Calculated properties

CoTa4P (P4/mcc), (001) slab, top layer 4 Ta, then CoP by r²SCAN → work function 4.5 eV
SnRh (Pnma), (001) slab by r²SCAN → work function 4.3 eV
Gd4NaS5 (Immm), (010) slab by r²SCAN → work function 2.3 eV
Mn2VAl (Fm-3m), (111) surface, ending in half a plane of V over Mn by r²SCAN → work function 3.4 eV
InPd2Ti (P6_3/mmc), (10-10) slab, 11.4 Å slab by HSE → work function 4.3 eV
ordered Mg0.8Zn0.2Ag (P4/mmm), (110) slab, 6.9 Å slab by vdW-DF-cx → work function 3.8 eV